Within r²SCAN+rVV10, Ta5S8 (space group C2/m, no. 12) is found to have a density of 8.26 g/cm³.
Within GGA-PBEsol, a neutral In vacancy (site 2 of 2) in In4CuAg (space group Fmmm, no. 69) (24-atom supercell) is found to have a density of states within about 0.4 eV of the Fermi level of 0.391 states/eV per atom.
Ni4DySi (space group Cmmm, no. 65) was studied in r²SCAN, where its plasma frequency equals 4.45 eV, its rms Fermi velocity equals 4.19 ×10⁵ m/s, its resistivity times mean free path equals 11.2 ×10⁻¹⁶ Ω m², its lowest plasma frequency equals 3.87 eV, its highest plasma frequency equals 5.10 eV and its resistivity times mean free path along best axis equals 9.50 ×10⁻¹⁶ Ω m².
Y8InSb3Te4 (space group R-3m) was studied in r²SCAN+rVV10 (remark: metallic, and in good metals electrons carry most of the heat), where its bulk over shear modulus equals 1.67, its longitudinal sound speed equals 4.32 km/s, its transverse sound speed equals 2.49 km/s, its mean sound speed equals 2.77 km/s, its Debye temperature equals 267 K and its minimum lattice thermal conductivity equals 0.54 W/(m K).
Within Boltzmann equation in the hybrid HSE06, strontium magnesium tungstate (space group I4/m, no. 87) (temperature: 300) is found to have a mean lattice thermal conductivity at 300 K by the Boltzmann equation in HSE06 of 2.23 W/(m K), a lattice thermal conductivity in its worst direction at 300 K by the Boltzmann equation in HSE06 of 2.09 W/(m K), a ratio of the best direction's lattice thermal conductivity to the worst's at 300 K by the Boltzmann equation in HSE06 of 1.20, a mean width of the phonons, as a share of their frequency, at 300 K by the Boltzmann equation in HSE06 of 4.52 % and a share of the lattice thermal conductivity that is tunnelling between modes at 300 K by the Boltzmann equation in HSE06 of 20.16 %.
Within HSEsol, a Br-for-As substitution in NiAs-type aluminium arsenide (space group P6_3/mmc, no. 194) (substitution level 1/24) is found to have a density of states within about 0.4 eV of the Fermi level of 0.096 states/eV per atom.
Within r²SCAN, Sc5SiS4 (space group I4/m, no. 87) is found to have a density of 3.46 g/cm³, an energy above competing phases of 2 meV/atom, a cohesive energy of 5.54 eV/atom and a states at Fermi level of 0.40 per eV per atom.
Within r²SCAN+U, ferrous molybdate (space group Cmmm, no. 65) is found to have a net moment per magnetic atom with spins free to turn of 0.00 μB.